DFT results

r2SCAN meta-GGA predicts that Pd2GaAl2 (P-3m1, #164) has an absorption cross section per unit volume of a small sphere in water from 400 to 700 nm of 20 μm²/μm³ and an absorption cross section per unit volume of a small sphere in water from 700 to 1350 nm of 6.7 μm²/μm³.
PET-OMat-S (machine-learned potential) predicts that Sc3Ti3W2Zn4 (I4/mmm, #139) has an incompressibility of 96 GPa.
r2SCAN meta-GGA predicts that PdAuSb (I4mm, #107) has a N_4d(E_F) of Pd in states/(eV·Pd atom) of 0.22, a N_5d(E_F) of Au in states/(eV·Au atom) of 0.078, a N_5s(E_F) of Sb in states/(eV·Sb atom) of 0.053 and a N_5p(E_F) of Sb in states/(eV·Sb atom) of 0.46.
MVS gives Ga3AlNAs3 (R3m) a calculated E_gap of 0.00 eV.
r2SCAN meta-GGA gives Ag2Sn (C2/m, #12) an absorption cross section per unit volume of a small sphere in water from 400 to 700 nm of 14 μm²/μm³ and an absorption cross section per unit volume of a small sphere in water from 700 to 1350 nm of 2.4 μm²/μm³.
r2SCAN meta-GGA predicts that Mg14HfAl (Amm2, #38) has an ε_2^inter(0.5 eV) of 165, an ε_2^inter(0.75 eV) of 107, an ε_2^inter(1 eV) of 64, an ε_2^inter(1.25 eV) of 47, an ε_2^inter(1.5 eV) of 33 and an ε_2^inter(2 eV) of 17.
PET-OMAD-S (machine-learned potential) gives RuIr3 (Pmmm, #47) a mean atomic volume of 13.9 Å^3/atom.
r²SCAN with HSE06 band edges gives the WIr3–ZnSe(110) interface (remark: this method failed its lab check) an n-type SBH of 0.41 eV and a p-type SBH of 1.88 eV.